DFT results

Within DFT-PBEsol, LuLaO3 (P3m1) is found to have a cell volume (5 atoms) of 71.54 Å³. SnGeSeTe (P4mm) was studied in DFT-PBE, where its cell volume equals 114.4 Å³ and its number of formula units Z equals 1. Within r2SCAN+rVV10, Rb4Cd7In3Sb13 (R3m) is found to have a cell volume (hexagonal axes) of 2669 Å³, a number of formula units Z of 3 and a volume per atom of 32.95 Å³. Pt2CuAl (P4/mmm) was studied in DFT-PBEsol, where its cell volume equals 54.44 Å³ and its number of formula units Z equals 1.